DFT results

Crystal & Symmetry & Theory & Result \\
\hline
CsPuRuO6 & P-1 & r2SCAN & E above hull 36 meV/atom; cohesive energy (E$_{coh}$) 5.01 eV/atom; crystallographic density D$_{x}$ 6.45 g/cc; heat of formation with spin-orbit effects included -2.037 eV/atom \\
(C10H6)(C8H4N2) & P-1 & r2SCAN+rVV10 & E above hull 379 meV/atom; cohesive energy (E$_{coh}$) 5.48 eV/atom; crystallographic density D$_{x}$ 1.32 g/cc \\
CoMoTeO$_{6}$ & #18 & r2SCAN+U+rVV10 & E above hull 12 meV/atom; crystallographic density D$_{x}$ 5.44 g/cc; heat of formation with spin-orbit effects included -1.540 eV/atom \\
BaGdFe$_{2}$O$_{5}$ & #51 & r2SCAN+U & E above hull 12 meV/atom; crystallographic density D$_{x}$ 6.78 g/cc \\